Within r²SCAN+rVV10 shifted to the HSE06 gap, triclinic C₁₆H₂₂Cl₆F₂N₂Sn [P1̄, No. 2] is found to have an onset of direct absorption at 1 per μm of 3.99 eV, a calculated onset above band gap of 0.20 eV, an onset of direct absorption at 10 per μm of 5.23 eV, a direct absorption at 589 nm of 0.00 per μm and an efficiency of an ideal solar cell 0.5 μm thick by direct absorption of 0.1 %.
rhombohedral AcHI₂ [R3m, No. 160] was studied in r²SCAN+rVV10 shifted to the HSE06 gap, where its onset of direct absorption at 1 per μm equals 4.61 eV, its calculated onset above band gap equals 0.23 eV, its onset of direct absorption at 10 per μm equals 4.86 eV, its direct absorption at 589 nm equals 0.00 per μm and its efficiency of an ideal solar cell 0.5 μm thick by direct absorption equals 0.0 %.
Within r²SCAN shifted to the HSE06 gap, monoclinic BaCu₈Mg₂V₆O₂₆ [Pm, No. 6] is found to have an onset of direct absorption at 1 per μm of 3.25 eV, a calculated onset above band gap of 0.23 eV, an onset of direct absorption at 10 per μm of 3.60 eV, a direct absorption at 589 nm of 0.00 per μm and an efficiency of an ideal solar cell 0.5 μm thick by direct absorption of 2.8 %.
K3Sm(BO3)2 [Pnma] was studied in r²SCAN shifted to the HSE06 gap (remark: 4f levels left out), where its onset of direct absorption at 1 per μm equals 6.29 eV, its calculated onset above band gap equals 1.14 eV, its onset of direct absorption at 10 per μm equals 7.03 eV, its direct absorption at 589 nm equals 0.00 per μm and its efficiency of an ideal solar cell 0.5 μm thick by direct absorption equals 0.0 %.
trigonal barium gallium neptunium oxide BaGaNpO₆ [P312, No. 149] was studied in r²SCAN shifted to the HSE06 gap, where its onset of direct absorption at 1 per μm equals 3.03 eV, its calculated onset above band gap equals 0.13 eV, its onset of direct absorption at 10 per μm equals 3.94 eV, its direct absorption at 589 nm equals 0.00 per μm and its efficiency of an ideal solar cell 0.5 μm thick by direct absorption equals 3.5 %.
Within r²SCAN shifted to the HSE06 gap, orthorhombic Y₂O₂S [Immm, No. 71] is found to have an onset of direct absorption at 1 per μm of 4.79 eV, a calculated onset above band gap of 0.66 eV, an onset of direct absorption at 10 per μm of 5.08 eV, a direct absorption at 589 nm of 0.00 per μm and an efficiency of an ideal solar cell 0.5 μm thick by direct absorption of 0.0 %.
rhombohedral zirconium tungsten molybdenum oxide ZrWMoO₈ [R3, No. 146] was studied in r²SCAN shifted to the HSE06 gap, where its onset of direct absorption at 1 per μm equals 4.51 eV, its calculated onset above band gap equals 0.12 eV, its onset of direct absorption at 10 per μm equals 4.71 eV, its direct absorption at 589 nm equals 0.00 per μm and its efficiency of an ideal solar cell 0.5 μm thick by direct absorption equals 0.0 %.
Within r²SCAN+rVV10 shifted to the HSE06 gap, C6H4N2O6 [P21/c] is found to have an onset of direct absorption at 1 per μm of 3.26 eV, a calculated onset above band gap of 0.04 eV, an onset of direct absorption at 10 per μm of 3.44 eV, a direct absorption at 589 nm of 0.00 per μm and an efficiency of an ideal solar cell 0.5 μm thick by direct absorption of 2.5 %.